Simulation summary

## a-Al<sub>0.46</sub>Nb<sub>0.24</sub>Hf<sub>0.22</sub>Ta<sub>0.08</sub>O<sub>1.93</sub>
r²SCAN with HSE06's shift results
remark: a learned potential made the glass
theoretical optical band gap (Tauc): 4.379 eV
refractive index (633 nm): 1.980

## a-Al<sub>0.87</sub>Hf<sub>0.13</sub>O<sub>1.565</sub>
r²SCAN with HSE06's shift results
remark: a learned potential made the glass
theoretical optical band gap (Tauc): 5.908 eV
refractive index (633 nm): 1.742

## a-AlSiBO<sub>x</sub>N<sub>y</sub> (Al:Si:B = 60:21:19, O:N = 88:12)
r²SCAN with HSE06's shift results
remark: a learned potential made the glass
theoretical optical band gap (Tauc): 5.794 eV
refractive index (633 nm): 1.650

## amorphous Si46Sr38Al16 oxide
r²SCAN with HSE06's shift results
remark: a learned potential made the glass
theoretical optical band gap (Tauc): 5.983 eV
refractive index (633 nm): 1.618